Computed values

Formula  Symmetry  Theory  Result
Mg2AuAg  No. 225  LDA  cell volume V (Z = 4) 266.9 Å³
L11 CoPt  -  PBEsol  volume of the unit cell (hexagonal axes, Z = 3) 78.30 Å³
Ce2Mn8Al9  No. 166  r²SCAN  unit cell volume (hexagonal axes, 57 atoms) 966.1 Å³; volume per atom 16.95 Å³
Mg2In2La2PtLi  P1  PBEsol  volume of the unit cell 185.0 Å³; number of formula units Z 1; volume per atom 23.13 Å³
SnPd  Pnma  PET-OMat-S (machine-learned potential)  unit cell volume (Z = 4) 159.3 Å³; volume per atom 19.91 Å³
Ba12Lu22AgScO48  P1  r²SCAN  volume of the unit cell 1253 Å³; number of atoms in the cell 84
PrIrAl6  No. 123  r²SCAN  unit cell volume 153.0 Å³; number of atoms in the cell 8; volume per atom 19.13 Å³
YbPdZn  Pnma  PBEsol  unit cell volume (12 atoms) 225.0 Å³
SnHg3Se2Te2  No. 42  HSE06  conventional cell volume (Z = 4) 865.4 Å³
Li2SrBr4  No. 12  r²SCAN+rVV10  cell volume V (14 atoms) 416.6 Å³
TiNb2CN2  No. 8  r²SCAN  unit-cell volume 128.9 Å³; number of atoms in the cell 12
PbCu2O2  No. 15  r²SCAN+rVV10  unit cell volume (20 atoms) 292.6 Å³
Pb3SnSe2Te2  P4/mmm  PBEsol  volume of the conventional unit cell (8 atoms) 243.9 Å³
Pb2Cd2SSe3  No. 6  PET-OMat-S (machine-learned potential)  volume of the conventional unit cell 208.7 Å³; number of formula units Z 1
Hf9HgPb2  No. 123  r²SCAN  conventional cell volume 260.8 Å³; number of formula units Z 1; volume per atom 21.73 Å³
MoCrC  No. 156  PBEsol  cell volume V 32.77 Å³; number of formula units Z 1
scandium phosphide  No. 194  HSE06  volume of the unit cell (Z = 2) 77.38 Å³
In2NP  No. 156  HSE06  conventional cell volume (Z = 3) 242.5 Å³
CaAg  No. 221  PBEsol  cell volume V 48.39 Å³; number of atoms in the cell 2
Hf2TaNb2CN4  No. 8  PBE  unit cell volume 229.0 Å³; number of formula units Z 2; volume per atom 11.45 Å³
strontium lutetium oxide  No. 62  PBEsol  unit cell volume 382.8 Å³; number of atoms in the cell 28
Mg3AuZn2  P4/mmm  PET-OMat-S (machine-learned potential)  volume of the unit cell 107.9 Å³; number of atoms in the cell 6; volume per atom 17.99 Å³
AgMgF5  No. 15  r²SCAN  unit-cell volume 373.8 Å³; number of formula units Z 4
TaNbO5  No. 129  HSE06  cell volume V (Z = 2) 197.6 Å³
Cu3PtO4  No. 53  r²SCAN+U+rVV10  unit-cell volume 178.7 Å³; number of atoms in the cell 16; volume per atom 11.17 Å³
RuCrCoGa  No. 216  LDA  unit cell volume 189.4 Å³; number of atoms in the cell 16
lithium iodide  No. 225  MACE-MPA-0 (machine-learned potential)  volume of the unit cell 221.6 Å³; number of formula units Z 4
Gd3Cd7  No. 65  PBEsol  volume of the conventional unit cell 460.9 Å³; number of formula units Z 2
ZnGa3  P4/mmm  PBEsol  unit-cell volume (4 atoms) 66.99 Å³
HgSbTeO6  No. 149  r²SCAN+rVV10  unit cell volume 124.0 Å³; number of atoms in the cell 9
TlVF3  P63mc  r²SCAN+U  unit cell volume 171.1 Å³; number of atoms in the cell 10
CaZnO2  No. 115  PBEsol  unit cell volume (Z = 1) 51.63 Å³